Computed values

Q: What does r²SCAN give for Ti2MoPb [P42/mmc]?
A: The density is 9.25 g/cm³, the cohesive energy is 4.44 eV/atom and the states at Fermi level is 0.73 per eV per atom.